Simulation summary

formula; space group; method; result
Ir2O3F; P21; DFT (r2SCAN); "cell volume V (12 atoms) 133.2 Å³; volume per atom 11.10 Å³"
magnesium nickel germanide MgNi₉Ge₂; #123; DFT (r2SCAN); "cell volume V 135.1 Å³; number of atoms in the cell 12; volume per atom 11.26 Å³"